YAg3Co4O12 (Im-3) by r2SCAN+U shifted to the HSE06 gap → 589 nm absorption coefficient due to k-conserving transitions 0.00 per μm, ideal solar cell efficiency for a 0.5 μm thick absorber with direct absorption only 7.6 %
cubic Y3Ag3Bi4 (I-43d) by r2SCAN shifted to the HSE06 gap + SOC → 589 nm absorption coefficient due to k-conserving transitions 65 per μm, ideal solar cell efficiency for a 0.5 μm thick absorber with direct absorption only 17.9 %
cubic Fr2LiAmI6 (Fm-3m) by r2SCAN+rVV10 shifted to the HSE06 gap → 589 nm absorption coefficient due to k-conserving transitions 9.5 per μm, ideal solar cell efficiency for a 0.5 μm thick absorber with direct absorption only 26.6 %
Y2MgTe4 (Fd-3m) by r2SCAN+rVV10 shifted to the HSE06 gap → 589 nm absorption coefficient due to k-conserving transitions 0.61 per μm, ideal solar cell efficiency for a 0.5 μm thick absorber with direct absorption only 11.0 %
cubic Sr8N4S (F-43m) by r2SCAN+rVV10 shifted to the HSE06 gap → 589 nm absorption coefficient due to k-conserving transitions 1.0 per μm, ideal solar cell efficiency for a 0.5 μm thick absorber with direct absorption only 30.7 %
ullmannite-type BiIrSe by r2SCAN shifted to the HSE06 gap → 589 nm absorption coefficient due to k-conserving transitions 34 per μm, ideal solar cell efficiency for a 0.5 μm thick absorber with direct absorption only 20.3 %
cubic RbAg3ZrS4 (P-43m) by r2SCAN+rVV10 shifted to the HSE06 gap → 589 nm absorption coefficient due to k-conserving transitions 0.00 per μm, ideal solar cell efficiency for a 0.5 μm thick absorber with direct absorption only 2.2 %
cubic RuSeS (P213) by r2SCAN shifted to the HSE06 gap → 589 nm absorption coefficient due to k-conserving transitions 0.81 per μm, ideal solar cell efficiency for a 0.5 μm thick absorber with direct absorption only 13.9 %